DFT results

r2SCAN meta-GGA gives Pd4SnGe in Pnma, no. 62 an energy above hull of 11 meV/atom, a cohesive energy of 4.45 eV/atom, a states at Fermi level of 0.20 per eV per atom, an unenhanced Sommerfeld coefficient of 2.76 mJ/(mol K²), a density of 10.59 g/cm³ and a formation energy with spin-orbit coupling of -0.523 eV/atom.
r2SCAN+rVV10 gives CaCrC in P4/nmm, no. 129 an energy above hull of 125 meV/atom, a cohesive energy of 4.60 eV/atom, a states at Fermi level of 0.44 per eV per atom, an unenhanced Sommerfeld coefficient of 3.12 mJ/(mol K²) and a density of 3.57 g/cm³.
r2SCAN meta-GGA gives Ca2In3Ga in Pmm2, no. 25 an energy above hull of 108 meV/atom, a cohesive energy of 2.85 eV/atom, a states at Fermi level of 0.42 per eV per atom, an unenhanced Sommerfeld coefficient of 5.94 mJ/(mol K²) and a density of 5.28 g/cm³.
r2SCAN meta-GGA predicts that Ni3Ir in C2/m, no. 12 has an energy above hull of 20 meV/atom, a cohesive energy of 5.26 eV/atom, a states at Fermi level of 1.02 per eV per atom, an unenhanced Sommerfeld coefficient of 9.60 mJ/(mol K²), a density of 13.12 g/cm³ and a formation energy with spin-orbit coupling of 0.001 eV/atom.
r2SCAN meta-GGA predicts that PdPt6Al in P4/mmm, no. 123 has an energy above hull of 7 meV/atom, a cohesive energy of 5.60 eV/atom, a states at Fermi level of 0.89 per eV per atom, an unenhanced Sommerfeld coefficient of 16.72 mJ/(mol K²), a density of 18.11 g/cm³ and a formation energy with spin-orbit coupling of -0.363 eV/atom.
r2SCAN+rVV10 predicts that La6Si2Te3Se in C2/m, no. 12 has an energy above hull of 10 meV/atom, a cohesive energy of 5.40 eV/atom, a states at Fermi level of 0.39 per eV per atom, an unenhanced Sommerfeld coefficient of 11.0 mJ/(mol K²), a density of 5.88 g/cm³ and a formation energy with spin-orbit coupling of -1.632 eV/atom.
r2SCAN meta-GGA predicts that ScRuGe in P-62m has an energy above hull of 0.0 meV/atom, a cohesive energy of 5.58 eV/atom, a states at Fermi level of 0.28 per eV per atom, an unenhanced Sommerfeld coefficient of 1.95 mJ/(mol K²) and a density of 7.51 g/cm³.
r2SCAN meta-GGA gives Lu5Ir4Ge10 in P4/mbm, no. 127 an energy above hull of 0.0 meV/atom, a cohesive energy of 5.45 eV/atom, a states at Fermi level of 0.33 per eV per atom, an unenhanced Sommerfeld coefficient of 14.8 mJ/(mol K²), a density of 11.2 g/cm³ and a formation energy with spin-orbit coupling of -0.761 eV/atom.
r2SCAN meta-GGA predicts that Y2FeSn2 in C2/m, no. 12 has an energy above hull of 117 meV/atom, a cohesive energy of 4.45 eV/atom, a states at Fermi level of 0.54 per eV per atom, an unenhanced Sommerfeld coefficient of 6.35 mJ/(mol K²), a density of 6.47 g/cm³ and a formation energy with spin-orbit coupling of -0.567 eV/atom.
r2SCAN meta-GGA predicts that La2PN4 in Pnma, no. 62 has an energy above hull of 26 meV/atom, a cohesive energy of 5.65 eV/atom, a states at Fermi level of 0.42 per eV per atom, an unenhanced Sommerfeld coefficient of 7.00 mJ/(mol K²) and a density of 6.15 g/cm³.
r2SCAN meta-GGA gives Zr6ZnBi2 in P-62m an energy above hull of 0.0 meV/atom, a cohesive energy of 4.88 eV/atom, a states at Fermi level of 0.46 per eV per atom, an unenhanced Sommerfeld coefficient of 9.90 mJ/(mol K²), a density of 8.36 g/cm³ and a formation energy with spin-orbit coupling of -0.392 eV/atom.
r2SCAN meta-GGA predicts that CoIrSi in P4/nmm, no. 129 has an energy above hull of 115 meV/atom, a cohesive energy of 5.88 eV/atom, a states at Fermi level of 0.63 per eV per atom, an unenhanced Sommerfeld coefficient of 4.47 mJ/(mol K²), a density of 12.48 g/cm³ and a formation energy with spin-orbit coupling of -0.358 eV/atom.
r2SCAN meta-GGA gives MnAl2 in C2/c an energy above hull of 32 meV/atom, a cohesive energy of 3.70 eV/atom, a states at Fermi level of 0.34 per eV per atom, an unenhanced Sommerfeld coefficient of 2.40 mJ/(mol K²) and a density of 4.27 g/cm³.
r2SCAN meta-GGA gives TiV6Fe2 in C2/m, no. 12 an energy above hull of 31 meV/atom, a cohesive energy of 4.73 eV/atom, a states at Fermi level of 0.78 per eV per atom, an unenhanced Sommerfeld coefficient of 16.47 mJ/(mol K²) and a density of 6.65 g/cm³.
r2SCAN+rVV10 gives Sr2AgZrSe5 in Cmc21 an energy above hull of 83 meV/atom, a cohesive energy of 4.49 eV/atom, a states at Fermi level of 0.39 per eV per atom, an unenhanced Sommerfeld coefficient of 8.28 mJ/(mol K²) and a density of 5.55 g/cm³.
r2SCAN meta-GGA predicts that Ca3La3Ni4 in Amm2, no. 38 has an energy above hull of 79 meV/atom, a cohesive energy of 3.78 eV/atom, a states at Fermi level of 0.74 per eV per atom, an unenhanced Sommerfeld coefficient of 17.4 mJ/(mol K²) and a density of 5.14 g/cm³.
r2SCAN meta-GGA gives Pd2PtZn4 in Cmmm, no. 65 an energy above hull of 55 meV/atom, a cohesive energy of 3.33 eV/atom, a states at Fermi level of 0.28 per eV per atom, an unenhanced Sommerfeld coefficient of 4.62 mJ/(mol K²), a density of 10.39 g/cm³ and a formation energy with spin-orbit coupling of -0.492 eV/atom.
r2SCAN meta-GGA gives Sr2Pt4GeSb3 in P-4m2 an energy above hull of 19 meV/atom, a cohesive energy of 4.63 eV/atom, a states at Fermi level of 0.47 per eV per atom, an unenhanced Sommerfeld coefficient of 11.2 mJ/(mol K²), a density of 10.3 g/cm³ and a formation energy with spin-orbit coupling of -0.814 eV/atom.
r2SCAN meta-GGA gives C14 Laves phase ErRe2 (remark: 4f levels left out) an energy above hull of 0.0 meV/atom, a states at Fermi level of 0.70 per eV per atom, an unenhanced Sommerfeld coefficient of 4.92 mJ/(mol K²), a density of 16.39 g/cm³ and a formation energy with spin-orbit coupling of -0.328 eV/atom.
r2SCAN meta-GGA gives Ca2Ir2ZnGa3 in Cm, no. 8 an energy above hull of 39 meV/atom, a cohesive energy of 4.15 eV/atom, a states at Fermi level of 0.48 per eV per atom, an unenhanced Sommerfeld coefficient of 8.96 mJ/(mol K²), a density of 7.96 g/cm³ and a formation energy with spin-orbit coupling of -0.586 eV/atom.
r2SCAN meta-GGA gives BaPt2In2 in I4/mmm, no. 139 an energy above hull of 1 meV/atom, a cohesive energy of 4.43 eV/atom, a states at Fermi level of 0.56 per eV per atom, an unenhanced Sommerfeld coefficient of 6.60 mJ/(mol K²), a density of 10.36 g/cm³ and a formation energy with spin-orbit coupling of -0.761 eV/atom.
r2SCAN+rVV10 predicts that NaIn2PaTe4 in P2/m, no. 10 has an energy above hull of 90 meV/atom, a cohesive energy of 3.62 eV/atom, a states at Fermi level of 0.43 per eV per atom, an unenhanced Sommerfeld coefficient of 8.16 mJ/(mol K²), a density of 6.34 g/cm³ and a formation energy with spin-orbit coupling of -0.708 eV/atom.
r2SCAN meta-GGA gives MnFeAl in P4/nmm, no. 129 an energy above hull of 45 meV/atom, a cohesive energy of 4.02 eV/atom, a states at Fermi level of 0.51 per eV per atom, an unenhanced Sommerfeld coefficient of 3.57 mJ/(mol K²) and a density of 5.70 g/cm³.
r2SCAN meta-GGA predicts that Sm2Re3Si5 in P4/mnc, no. 128 (remark: 4f levels left out) has an energy above hull of 0.0 meV/atom, a states at Fermi level of 0.36 per eV per atom, an unenhanced Sommerfeld coefficient of 8.4 mJ/(mol K²), a density of 9.80 g/cm³ and a formation energy with spin-orbit coupling of -0.608 eV/atom.